Calculated properties

BaFSe2Y (P4/mmm, no. 123), n-type carriers by r²SCAN with spin–orbit coupling → Seebeck coefficient at 900 K and a carrier concentration of 1e+18 cm⁻³ -547 μV/K, Seebeck coefficient at 900 K and a carrier concentration of 1e+19 cm⁻³ -351 μV/K, Seebeck coefficient at 900 K and a carrier concentration of 1e+20 cm⁻³ -172 μV/K